DFT results

PBEsol+SOC gives CaMnIrGe₂ (calcium manganese iridium germanide) [I4̄m2, No. 119] (remark: other calculations of this phase find no net moment) a net magnetic moment of 2.63 μB per formula unit.

r2SCAN+U gives Cs₃Co₂O₅ (cesium cobalt oxide) [C2/m, No. 12] (remark: the magnetic order is undecided) a net magnetic moment of 1.0 μB per formula unit.

r2SCAN gives MgNiAl₅ intermetallic [P2/m, No. 10] a net magnetic moment of 0.00 μB per formula unit.

r2SCAN0 predicts that Bi₂MnTe₄ (bismuth manganese telluride) [R3̄m, No. 166] (remark: in its own antiferromagnetic order) has a net magnetic moment of 0.00 μB per formula unit.

optB88-vdW predicts that hexagonal MnPtGa has a net magnetic moment of 3.53 μB per formula unit.

r2SCAN predicts that KCoF₄ (potassium cobalt fluoride) [Cmc2₁, No. 36] has a net magnetic moment of 0.00 μB per formula unit.

r2SCAN predicts that GdAgSn intermetallic [P6₃mc, No. 186] has a net magnetic moment of 0.00 μB per formula unit.

r2SCAN+SOC gives Pd3FeZn2 [P4/mmm] (remark: other calculations of this phase find no net moment) a net magnetic moment of 3.62 μB per formula unit.

r2SCAN gives V₂Ru₂O₇ (vanadium ruthenium oxide) [Fd3̄m, No. 227] (remark: another spin order may be lower) a net magnetic moment of 7.97 μB per formula unit.

r2SCAN gives Co₂IrPt₂ intermetallic [P4₁2₁2, No. 92] a net magnetic moment of 5.70 μB per formula unit.

r2SCAN predicts that La₂Rh₃Ga₉ intermetallic [Cmcm, No. 63] has a net magnetic moment of 0.00 μB per formula unit.

HSE06+D3 gives CoCrF7 [C2/m] a net magnetic moment of 0.00 μB per formula unit.

r2SCAN predicts that Ba₅Fe₁₁BO₂₃ [P3, No. 143] (remark: the magnetic order is undecided) has a net magnetic moment of 5.00 μB per formula unit.

r2SCAN predicts that HfTi₂Ni₉ intermetallic [R3̄m, No. 166] has a net magnetic moment of 0.00 μB per formula unit.

r2SCAN+rVV10 gives K2GeBr6 [Fm-3m] a net magnetic moment of 0.00 μB per formula unit.

r2SCAN+rVV10 predicts that EuBiGeO₆ [P312, No. 149] has a net magnetic moment of 6.00 μB per formula unit.